Computed values

orthorhombic PdU2S4 in Fdd2, #43 / r²SCAN / sizes of spin moments (with spin-orbit coupling, U) 1.82 μB / net spin moment (with spin-orbit coupling) 3.79 μB per formula unit
Cr2SnPoO8 in Cmmm / r²SCAN+U / sizes of spin moments (with spin-orbit coupling, Cr) 2.33 μB
trigonal CaAlIrO6 in P-31c, #163 / r²SCAN / sizes of spin moments (with spin-orbit coupling, Ir) 0.59 μB
monoclinic Tl2Mn3Te6 in C2/m, #12 / r²SCAN+rVV10 / sizes of spin moments (with spin-orbit coupling, Mn) 4.02 μB / sizes of spin moments (with spin-orbit coupling, Te) 0.15 μB / net spin moment (with spin-orbit coupling) 11.42 μB per formula unit
hexagonal RaTcO3 in P6_3/mmc, #194 / r²SCAN / sizes of spin moments (with spin-orbit coupling, Tc) 1.43 μB
Rb2Hg2CrBr4 in I4/mmm / r²SCAN+rVV10 / sizes of spin moments (with spin-orbit coupling, Cr) 3.40 μB
rhombohedral Np6PuO12 in R-3, #148 / r²SCAN / sizes of spin moments (with spin-orbit coupling, Pu) 3.93 μB / net spin moment (with spin-orbit coupling) 19.25 μB per formula unit
brackebuschite (Pb2MnV2O8(OH)) / r²SCAN+U / sizes of spin moments (with spin-orbit coupling, Mn) 3.33 μB / net spin moment (with spin-orbit coupling) 4.00 μB per formula unit
tetragonal HfNbMn2 in P4/mmm, #123 / r²SCAN / sizes of spin moments (with spin-orbit coupling, Mn) 3.48 μB
monoclinic Ce2NpHfN4 in P2/m, #10 / r²SCAN / sizes of spin moments (with spin-orbit coupling, Np) 2.41 μB
monoclinic Ag2PbOsCl8 in P2/m, #10 / r²SCAN+rVV10 / sizes of spin moments (with spin-orbit coupling, Os) 0.93 μB
orthorhombic CoICl in Pna2_1, #33 / r²SCAN+U+rVV10 / sizes of spin moments (with spin-orbit coupling, Co) 2.54 μB